Simulation summary

Calculations on hexagonal CaGe₃Ir₆Si [P6̄m2, No. 187] with r2SCAN meta-GGA yield a principal component of the electric field gradient at the calcium site of -1.49 ×10²¹ V/m², a (Vxx − Vyy)/Vzz at the Ca site of 0.00, a Ca quadrupolar coupling magnitude of 1.47 MHz, a highest zero-field quadrupole resonance frequency of the Ca nuclei of 0.315 MHz, a principal component of the electric field gradient at the germanium site of 7.03 ×10²¹ V/m² and a (Vxx − Vyy)/Vzz at the Ge site of 0.95.
Calculations on tetragonal CIr₂Rh₄Sc₂ [I4/mmm, No. 139] with r2SCAN meta-GGA yield a principal component of the electric field gradient at the carbon site of -0.78 ×10²¹ V/m² and a (Vxx − Vyy)/Vzz at the C site of 0.00.
Calculations on monoclinic BeCSiTh₂ [P2₁/m, No. 11] with r2SCAN meta-GGA yield a principal component of the electric field gradient at the beryllium site of -0.48 ×10²¹ V/m², a (Vxx − Vyy)/Vzz at the Be site of 0.45, a Be quadrupolar coupling magnitude of 0.620 MHz, a highest zero-field quadrupole resonance frequency of the Be nuclei of 0.320 MHz, a principal component of the electric field gradient at the silicon site of -0.92 ×10²¹ V/m² and a (Vxx − Vyy)/Vzz at the Si site of 0.22.
Calculations on CuInCl4 [I-4] with r²SCAN+rVV10 yield a principal component of the electric field gradient at the copper site of -0.95 ×10²¹ V/m², a (Vxx − Vyy)/Vzz at the Cu site of 0.00, a Cu quadrupolar coupling magnitude of 5.07 MHz, a highest zero-field quadrupole resonance frequency of the Cu nuclei of 2.53 MHz, a principal component of the electric field gradient at the indium site of -0.67 ×10²¹ V/m² and a (Vxx − Vyy)/Vzz at the In site of 0.00.
Calculations on Mn4AuSiC2 [P-6m2] with r2SCAN meta-GGA yield a principal component of the electric field gradient at the silicon site of -6.20 ×10²¹ V/m², a (Vxx − Vyy)/Vzz at the Si site of 0.00, a principal component of the electric field gradient at the carbon site of 0.36 ×10²¹ V/m² and a (Vxx − Vyy)/Vzz at the C site of 0.00.
With r²SCAN+U+rVV10, we obtain for hexagonal Cl₆CrCs₂ [P6₃mc, No. 186] a principal component of the electric field gradient at the chromium site of 8.78 ×10²¹ V/m², a (Vxx − Vyy)/Vzz at the Cr site of 0.00, a Cr quadrupolar coupling magnitude of 31.8 MHz and a highest zero-field quadrupole resonance frequency of the Cr nuclei of 15.9 MHz.
Calculations on orthorhombic GaMg₁₄Sn [Amm2, No. 38] with r2SCAN meta-GGA yield a principal component of the electric field gradient at the gallium site of 4.66 ×10²¹ V/m², a (Vxx − Vyy)/Vzz at the Ga site of 0.08, a Ga quadrupolar coupling magnitude of 19.3 MHz and a highest zero-field quadrupole resonance frequency of the Ga nuclei of 9.64 MHz.
Calculations on tetragonal MgPt₁₅Zn₄ [P4/mmm, No. 123] with r2SCAN meta-GGA yield a principal component of the electric field gradient at the magnesium site of 0.00 ×10²¹ V/m².
Calculations on tetragonal CaMg₆MnO₈ [P4/mmm, No. 123] with r²SCAN+U yield a principal component of the electric field gradient at the calcium site of 2.33 ×10²¹ V/m², a (Vxx − Vyy)/Vzz at the Ca site of 0.00, a Ca quadrupolar coupling magnitude of 2.30 MHz, a highest zero-field quadrupole resonance frequency of the Ca nuclei of 0.492 MHz, a principal component of the electric field gradient at the manganese site of -3.47 ×10²¹ V/m² and a (Vxx − Vyy)/Vzz at the Mn site of 0.00.
With r2SCAN meta-GGA, we obtain for CNb₂S MAX phase [P6₃/mmc, No. 194] a principal component of the electric field gradient at the sulfur site of 3.37 ×10²¹ V/m², a (Vxx − Vyy)/Vzz at the S site of 0.00, a S quadrupolar coupling magnitude of 5.66 MHz and a highest zero-field quadrupole resonance frequency of the S nuclei of 2.83 MHz.
Calculations on orthorhombic Ga₄GdPt₂Y [Amm2, No. 38] with r2SCAN meta-GGA yield a principal component of the electric field gradient at the gadolinium site of -11.2 ×10²¹ V/m², a (Vxx − Vyy)/Vzz at the Gd site of 0.97, a Gd quadrupolar coupling magnitude of 343 MHz, a highest zero-field quadrupole resonance frequency of the Gd nuclei of 197 MHz, a principal component of the electric field gradient at the yttrium site of -5.46 ×10²¹ V/m² and a (Vxx − Vyy)/Vzz at the Y site of 0.92.
Calculations on Sr5Ga2P6 [Pbam] with r²SCAN+rVV10 yield a principal component of the electric field gradient at the gallium site of 9.28 ×10²¹ V/m², a (Vxx − Vyy)/Vzz at the Ga site of 0.10, a Ga quadrupolar coupling magnitude of 38.4 MHz and a highest zero-field quadrupole resonance frequency of the Ga nuclei of 19.2 MHz.
Calculations on orthorhombic AlHf₂Si₃ [Amm2, No. 38] with r2SCAN meta-GGA yield a principal component of the electric field gradient at the aluminum site of -1.61 ×10²¹ V/m², a (Vxx − Vyy)/Vzz at the Al site of 0.02, an Al quadrupolar coupling magnitude of 5.70 MHz and a highest zero-field quadrupole resonance frequency of the Al nuclei of 1.71 MHz.
Calculations on ZrTi2Sb [Cmcm] with r2SCAN meta-GGA yield a principal component of the electric field gradient at the zirconium site of -4.37 ×10²¹ V/m², a (Vxx − Vyy)/Vzz at the Zr site of 0.01, a Zr quadrupolar coupling magnitude of 18.6 MHz, a highest zero-field quadrupole resonance frequency of the Zr nuclei of 5.58 MHz, a principal component of the electric field gradient at the antimony site of 1.45 ×10²¹ V/m² and a (Vxx − Vyy)/Vzz at the Sb site of 0.03.
With r2SCAN meta-GGA, we obtain for tetragonal RhTi a principal component of the electric field gradient at the titanium site of -0.34 ×10²¹ V/m², a (Vxx − Vyy)/Vzz at the Ti site of 0.00, a Ti quadrupolar coupling magnitude of 2.06 MHz, a highest zero-field quadrupole resonance frequency of the Ti nuclei of 0.441 MHz, a principal component of the electric field gradient at the rhodium site of 3.63 ×10²¹ V/m² and a (Vxx − Vyy)/Vzz at the Rh site of 0.00.
Calculations on tetragonal CuRh₂Sb [I4/mmm, No. 139] with r2SCAN meta-GGA yield a principal component of the electric field gradient at the rhodium site of 3.20 ×10²¹ V/m², a (Vxx − Vyy)/Vzz at the Rh site of 0.00, a principal component of the electric field gradient at the copper site of -1.53 ×10²¹ V/m², a (Vxx − Vyy)/Vzz at the Cu site of 0.00, a Cu quadrupolar coupling magnitude of 8.15 MHz and a highest zero-field quadrupole resonance frequency of the Cu nuclei of 4.08 MHz.
Calculations on orthorhombic AuRbSe₂Zn [Cmme, No. 67] with r²SCAN+rVV10 yield a principal component of the electric field gradient at the rubidium site of 1.70 ×10²¹ V/m², a (Vxx − Vyy)/Vzz at the Rb site of 0.10, a Rb quadrupolar coupling magnitude of 5.49 MHz, a highest zero-field quadrupole resonance frequency of the Rb nuclei of 2.75 MHz, a principal component of the electric field gradient at the zinc site of 1.71 ×10²¹ V/m² and a (Vxx − Vyy)/Vzz at the Zn site of 0.23.
With r2SCAN meta-GGA, we obtain for tetragonal GaPdPtTi [I4̄m2, No. 119] a principal component of the electric field gradient at the titanium site of 1.77 ×10²¹ V/m², a (Vxx − Vyy)/Vzz at the Ti site of 0.00, a Ti quadrupolar coupling magnitude of 10.5 MHz, a highest zero-field quadrupole resonance frequency of the Ti nuclei of 2.26 MHz, a principal component of the electric field gradient at the palladium site of 2.71 ×10²¹ V/m² and a (Vxx − Vyy)/Vzz at the Pd site of 0.00.
With r2SCAN meta-GGA, we obtain for NaClO4 [Pnma] a principal component of the electric field gradient at the sodium site of -0.50 ×10²¹ V/m², a (Vxx − Vyy)/Vzz at the Na site of 0.02, a Na quadrupolar coupling magnitude of 1.26 MHz, a highest zero-field quadrupole resonance frequency of the Na nuclei of 0.631 MHz, a principal component of the electric field gradient at the chlorine site of 0.41 ×10²¹ V/m² and a (Vxx − Vyy)/Vzz at the Cl site of 0.10.
With r2SCAN meta-GGA, we obtain for monoclinic GaRhSn₃ [C2/m, No. 12] a principal component of the electric field gradient at the rhodium site of 0.91 ×10²¹ V/m², a (Vxx − Vyy)/Vzz at the Rh site of 0.70, a principal component of the electric field gradient at the gallium site of 11.1 ×10²¹ V/m², a (Vxx − Vyy)/Vzz at the Ga site of 0.52, a Ga quadrupolar coupling magnitude of 46.0 MHz and a highest zero-field quadrupole resonance frequency of the Ga nuclei of 24.0 MHz.
With r2SCAN meta-GGA, we obtain for NbWCo [Fddd] a principal component of the electric field gradient at the cobalt site of -1.81 ×10²¹ V/m², a (Vxx − Vyy)/Vzz at the Co site of 0.36, a Co quadrupolar coupling magnitude of 18.4 MHz and a highest zero-field quadrupole resonance frequency of the Co nuclei of 3.89 MHz.
Calculations on Sc4GaCBi [Cmcm] with r2SCAN meta-GGA yield a principal component of the electric field gradient at the bismuth site of -15.0 ×10²¹ V/m², a (Vxx − Vyy)/Vzz at the Bi site of 0.21, a Bi quadrupolar coupling magnitude of 153 MHz and a highest zero-field quadrupole resonance frequency of the Bi nuclei of 25.5 MHz.
Calculations on rhombohedral NiRh₂V [R3̄m, No. 166] with r2SCAN meta-GGA yield a principal component of the electric field gradient at the nickel site of 1.18 ×10²¹ V/m², a (Vxx − Vyy)/Vzz at the Ni site of 0.14, a Ni quadrupolar coupling magnitude of 4.63 MHz, a highest zero-field quadrupole resonance frequency of the Ni nuclei of 2.32 MHz, a principal component of the electric field gradient at the rhodium site of 2.09 ×10²¹ V/m² and a (Vxx − Vyy)/Vzz at the Rh site of 0.27.
Calculations on orthorhombic LaRh₂Sn₄ [Pnma, No. 62] with r2SCAN meta-GGA yield a principal component of the electric field gradient at the lanthanum site of 5.44 ×10²¹ V/m², a (Vxx − Vyy)/Vzz at the La site of 0.42, a La quadrupolar coupling magnitude of 27.1 MHz and a highest zero-field quadrupole resonance frequency of the La nuclei of 5.70 MHz.